First-principles data

Calculations on Hf$_2$KPbSe$_6$ (C2/c) with PBEsol yield a conventional cell volume of 1120 Å³ and a number of atoms in the cell of 40.
Calculations on C$_3$Hf$_2$Ta (P$\bar{3}$m1) with AM05 yield a conventional cell volume (6 atoms) of 70.13 Å³.
With r2SCAN, we obtain for O$_3$PaTl (Pm$\bar{3}$m) a conventional cell volume of 83.90 Å³ and a number of atoms in the cell of 5.
With PET-OMat-S (machine-learned potential), we obtain for Cd$_2$Mg$_2$Se$_3$Te (Cm) a conventional cell volume of 479.9 Å³ and a number of formula units Z of 2.
Calculations on Al$_2$O$_4$Sn (Ama2) with HSEsol yield a conventional cell volume of 384.2 Å³ and a number of formula units Z of 4.
With r2SCAN-L, we obtain for 2H-AlAuO$_2$ (P6$_3$/mmc) a conventional cell volume of 90.01 Å³ and a number of atoms in the cell of 8.
Calculations on CaCdH$_6$Ru (F$\bar{4}$3m) with r2SCAN yield a conventional cell volume of 341.6 Å³, a number of atoms in the cell of 36 and a volume per atom of 9.490 Å³.
With PBEsol, we obtain for RbNaIn2Si2 (P4mm) a conventional cell volume (6 atoms) of 166.1 Å³ and a volume per atom of 27.69 Å³.